DFT (r2SCAN) predicts that Al2CaS2Se2 (space group Cccm) (at 300 K) has a κ_ph ∥ a of 3.4 W/m-K, a phonon thermal conductivity along b of 1.4 W/m-K and a lattice part of the thermal conductivity along c of 1.1 W/m-K.

r2SCAN+U gives FeGeF6 (space group P-1) (at 300 K) a κ_lat of 4.4 W/m-K, an isotope-pure lattice thermal conductivity (LTC) of 4.4 W/m-K, a lattice thermal conductivity at a grain size of 100 nm of 3.6 W/m-K, a phonon thermal diffusivity of 1.6 mm²/s, a volumetric specific heat at constant volume of 2.75 MJ/(m³ K) and an anharmonic phonon line width in % of frequency (heat-capacity-weighted average) of 3.3.

DFT (r2SCAN) gives palladium(II) selenide (space group P4_2/m) (at 600 K) a κ_lat of 4.2 W/m-K, an isotope-pure lattice thermal conductivity (LTC) of 4.3 W/m-K, a lattice thermal conductivity at a grain size of 100 nm of 2.7 W/m-K, a phonon thermal diffusivity of 2.1 mm²/s, a volumetric specific heat at constant volume of 2.03 MJ/(m³ K) and an anharmonic phonon line width in % of frequency (heat-capacity-weighted average) of 1.6.

r2SCAN+rVV10 predicts that Ca2Se4SnSr (space group P2/m) (at 300 K) has a κ_lat of 1.8 W/m-K, an isotope-pure lattice thermal conductivity (LTC) of 1.9 W/m-K, a lattice thermal conductivity at a grain size of 100 nm of 1.4 W/m-K, a phonon thermal diffusivity of 1.3 mm²/s, a volumetric specific heat at constant volume of 1.46 MJ/(m³ K) and an anharmonic phonon line width in % of frequency (heat-capacity-weighted average) of 4.4.

r2SCAN+U predicts that 3R-silver chromite (at 600 K) has a κ_lat of 22 W/m-K, an isotope-pure lattice thermal conductivity (LTC) of 22 W/m-K, a lattice thermal conductivity at a grain size of 100 nm of 16 W/m-K, a phonon thermal diffusivity of 6.8 mm²/s, a volumetric specific heat at constant volume of 3.20 MJ/(m³ K) and an anharmonic phonon line width in % of frequency (heat-capacity-weighted average) of 1.6.

DFT (r2SCAN) predicts that 3R-copper gallium oxide (at 600 K) has a κ_ph ∥ a of 9.6 W/m-K, a phonon thermal conductivity along b of 9.6 W/m-K and a lattice part of the thermal conductivity along c of 16 W/m-K.

DFT (r2SCAN) gives NaBa3PaO6 (space group R-3c) (at 300 K) a κ_ph ∥ a of 2.2 W/m-K, a phonon thermal conductivity along b of 2.2 W/m-K and a lattice part of the thermal conductivity along c of 2.5 W/m-K.

r2SCAN+rVV10 gives CdInPS (space group R3m) (at 600 K) a κ_ph ∥ a of 7.0 W/m-K, a phonon thermal conductivity along b of 7.0 W/m-K and a lattice part of the thermal conductivity along c of 6.5 W/m-K.

DFT (r2SCAN) predicts that N4Na2NpPu (space group P2/m) (at 600 K) has a κ_lat of 3.0 W/m-K, an isotope-pure lattice thermal conductivity (LTC) of 3.0 W/m-K, a lattice thermal conductivity at a grain size of 100 nm of 2.5 W/m-K, a phonon thermal diffusivity of 1.1 mm²/s, a volumetric specific heat at constant volume of 2.69 MJ/(m³ K) and an anharmonic phonon line width in % of frequency (heat-capacity-weighted average) of 6.0.

DFT (r2SCAN) predicts that CaB2C6 (space group Fmm2) (at 600 K) has a κ_ph ∥ a of 63 W/m-K, a phonon thermal conductivity along b of 4.5 W/m-K and a lattice part of the thermal conductivity along c of 55 W/m-K.

r2SCAN+rVV10 gives AcBi2Li2Na (space group P-3m1) (at 300 K) a κ_lat of 4.2 W/m-K, an isotope-pure lattice thermal conductivity (LTC) of 4.2 W/m-K, a lattice thermal conductivity at a grain size of 100 nm of 2.6 W/m-K, a phonon thermal diffusivity of 2.9 mm²/s, a volumetric specific heat at constant volume of 1.44 MJ/(m³ K) and an anharmonic phonon line width in % of frequency (heat-capacity-weighted average) of 1.5.

DFT (r2SCAN) predicts that As6Ba2Cu7O24 (space group P-1) (at 600 K) has a κ_lat of 1.3 W/m-K, an isotope-pure lattice thermal conductivity (LTC) of 1.3 W/m-K, a lattice thermal conductivity at a grain size of 100 nm of 1.2 W/m-K, a phonon thermal diffusivity of 0.43 mm²/s, a volumetric specific heat at constant volume of 2.94 MJ/(m³ K) and an anharmonic phonon line width in % of frequency (heat-capacity-weighted average) of 6.5.

DFT (r2SCAN) predicts that AsCuIn2S2 (space group I-4m2) (at 300 K) has a κ_lat of 6.2 W/m-K, an isotope-pure lattice thermal conductivity (LTC) of 6.2 W/m-K, a lattice thermal conductivity at a grain size of 100 nm of 2.9 W/m-K, a phonon thermal diffusivity of 3.8 mm²/s, a volumetric specific heat at constant volume of 1.64 MJ/(m³ K) and an anharmonic phonon line width in % of frequency (heat-capacity-weighted average) of 2.4.

DFT (r2SCAN) gives NaMgAs (space group P4/nmm) (at 300 K) a κ_ph ∥ a of 2.8 W/m-K, a phonon thermal conductivity along b of 2.8 W/m-K and a lattice part of the thermal conductivity along c of 1.5 W/m-K.

DFT (r2SCAN) predicts that trigonal yttrium oxysulfide (at 600 K) has a κ_lat of 7.4 W/m-K, an isotope-pure lattice thermal conductivity (LTC) of 7.4 W/m-K, a lattice thermal conductivity at a grain size of 100 nm of 5.1 W/m-K, a phonon thermal diffusivity of 3.1 mm²/s, a volumetric specific heat at constant volume of 2.40 MJ/(m³ K) and an anharmonic phonon line width in % of frequency (heat-capacity-weighted average) of 2.5.

DFT (r2SCAN) predicts that Cu2GeSe3 (space group Cc) (at 300 K) has a κ_ph ∥ a of 4.7 W/m-K, a phonon thermal conductivity along b of 4.4 W/m-K and a lattice part of the thermal conductivity along c of 4.5 W/m-K. Experiment gives Cu2GeSe3 (low-temperature modification) a thermal conductivity of 2.4 W/(m K) (sample with excess chalcogen).

r2SCAN+U gives H4K2Mn3O12P4 (space group R-3m) (at 300 K) a κ_ph ∥ a of 2.9 W/m-K, a phonon thermal conductivity along b of 2.9 W/m-K and a lattice part of the thermal conductivity along c of 2.1 W/m-K.

DFT (r2SCAN) gives BeLa3LuS7 (space group P6_3) (at 600 K) a κ_lat of 1.0 W/m-K, an isotope-pure lattice thermal conductivity (LTC) of 1.0 W/m-K, a lattice thermal conductivity at a grain size of 100 nm of 0.86 W/m-K, a phonon thermal diffusivity of 0.61 mm²/s, a volumetric specific heat at constant volume of 1.70 MJ/(m³ K) and an anharmonic phonon line width in % of frequency (heat-capacity-weighted average) of 4.8.

r2SCAN+rVV10 predicts that AgS2 (space group C2/m) (at 300 K) has a κ_ph ∥ a of 1.8 W/m-K, a phonon thermal conductivity along b of 7.0 W/m-K and a lattice part of the thermal conductivity along c of 1.2 W/m-K.

r2SCAN+U predicts that Ca2FeNbO6 (space group P2_1/c) (at 600 K) has a κ_ph ∥ a of 3.0 W/m-K, a phonon thermal conductivity along b of 2.7 W/m-K and a lattice part of the thermal conductivity along c of 3.0 W/m-K.

DFT (r2SCAN) predicts that KSe8V5 (space group Cm) (at 600 K) has a κ_ph ∥ a of 0.73 W/m-K, a phonon thermal conductivity along b of 1.4 W/m-K and a lattice part of the thermal conductivity along c of 0.62 W/m-K.

DFT (r2SCAN) predicts that GeNi2SbTi2 (space group I-42d) (at 300 K) (remark: metallic, and in good metals electrons carry most of the heat; the lattice part leaves out scattering by electrons, so may be too high) has a κ_lat of 9.7 W/m-K, an isotope-pure lattice thermal conductivity (LTC) of 10 W/m-K, a lattice thermal conductivity at a grain size of 100 nm of 5.9 W/m-K, a phonon thermal diffusivity of 4.1 mm²/s, a volumetric specific heat at constant volume of 2.39 MJ/(m³ K) and an anharmonic phonon line width in % of frequency (heat-capacity-weighted average) of 0.59.

DFT (r2SCAN) predicts that NaScSi2O6 (space group C2/c) (at 300 K) has a κ_ph ∥ a of 4.0 W/m-K, a phonon thermal conductivity along b of 3.9 W/m-K and a lattice part of the thermal conductivity along c of 6.7 W/m-K.

r2SCAN+U predicts that CuMn2O12P3 (space group P-1) (at 300 K) has a κ_ph ∥ a of 1.8 W/m-K, a phonon thermal conductivity along b of 1.8 W/m-K and a lattice part of the thermal conductivity along c of 1.6 W/m-K.

DFT (r2SCAN) predicts that 10H-SiC (space group P3m1) (at 300 K) has a κ_ph ∥ a of 390 W/m-K, a phonon thermal conductivity along b of 390 W/m-K and a lattice part of the thermal conductivity along c of 260 W/m-K. Measurements on SiC (6H, P63mc) find a thermal conductivity of 4.9 W/(cm K) (in the basal plane, 298 K) and a thermal conductivity of 273 W/(m K) (single crystal, along c, 300 K, semi-insulating).

DFT (r2SCAN) predicts that CrS4TiZn (space group Imma) (at 300 K) has a κ_lat of 11 W/m-K, an isotope-pure lattice thermal conductivity (LTC) of 12 W/m-K, a lattice thermal conductivity at a grain size of 100 nm of 5.1 W/m-K, a phonon thermal diffusivity of 5.7 mm²/s, a volumetric specific heat at constant volume of 2.01 MJ/(m³ K) and an anharmonic phonon line width in % of frequency (heat-capacity-weighted average) of 1.2.

DFT (r2SCAN) gives tin(IV) fluoride (space group I4_1/a) (at 300 K) a κ_ph ∥ a of 3.8 W/m-K, a phonon thermal conductivity along b of 3.8 W/m-K and a lattice part of the thermal conductivity along c of 5.2 W/m-K.

r2SCAN+rVV10 gives Mg5Te4Se (space group P3m1) (at 300 K) a κ_ph ∥ a of 8.8 W/m-K, a phonon thermal conductivity along b of 8.8 W/m-K and a lattice part of the thermal conductivity along c of 5.0 W/m-K.

DFT (r2SCAN) predicts that BaSr4Au2O8 (space group I4/mmm) (at 300 K) has a κ_lat of 4.1 W/m-K, an isotope-pure lattice thermal conductivity (LTC) of 4.1 W/m-K, a lattice thermal conductivity at a grain size of 100 nm of 3.0 W/m-K, a phonon thermal diffusivity of 1.8 mm²/s, a volumetric specific heat at constant volume of 2.26 MJ/(m³ K) and an anharmonic phonon line width in % of frequency (heat-capacity-weighted average) of 2.8.

DFT (r2SCAN) predicts that S3SeZn4 (space group R3m) (at 600 K) has a κ_lat of 8.0 W/m-K, an isotope-pure lattice thermal conductivity (LTC) of 8.1 W/m-K, a lattice thermal conductivity at a grain size of 100 nm of 4.1 W/m-K, a phonon thermal diffusivity of 4.0 mm²/s, a volumetric specific heat at constant volume of 1.99 MJ/(m³ K) and an anharmonic phonon line width in % of frequency (heat-capacity-weighted average) of 4.0.

DFT (r2SCAN) gives FeNb2NiSn2 (space group I-42d) (at 600 K) a κ_ph ∥ a of 8.4 W/m-K, a phonon thermal conductivity along b of 8.4 W/m-K and a lattice part of the thermal conductivity along c of 8.2 W/m-K.

DFT (r2SCAN) predicts that Ga3O14SbSi2Sr3 (space group P321) (at 600 K) has a κ_lat of 1.3 W/m-K, an isotope-pure lattice thermal conductivity (LTC) of 1.3 W/m-K, a lattice thermal conductivity at a grain size of 100 nm of 1.2 W/m-K, a phonon thermal diffusivity of 0.45 mm²/s, a volumetric specific heat at constant volume of 2.84 MJ/(m³ K) and an anharmonic phonon line width in % of frequency (heat-capacity-weighted average) of 5.9.